DFT results

Y$_2$RhGa$_3$ (Cm) by r2SCAN -> field gradient Vzz (Rh) 3.73 ×10²¹ V/m², field gradient's asymmetry (Rh) 0.47